Simulation summary

According to HSE06, CN (Pnnm) (-4.5% biaxial strain in the (010) plane) has a softest optical mode frequency at q = 0 (negative if unstable) of 379.4 cm⁻¹.
At the PBEsol level, Ag2CdSiS4 (I-42m) shows a softest optical mode frequency at q = 0 (negative if unstable) of 36.95 cm⁻¹.
According to PBEsol, YPt (P63/mmc, hexagonal) has a softest optical mode frequency at q = 0 (negative if unstable) of 105.0 cm⁻¹.
At the PET-MAD-S 1.6+D3(BJ) (machine-learned potential) level, ZrSnPtS6 (P3m1, trigonal) (+2.25% shear strain between [11-20] and [1-100]) shows a softest optical mode frequency at q = 0 (negative if unstable) of 27.58 cm⁻¹.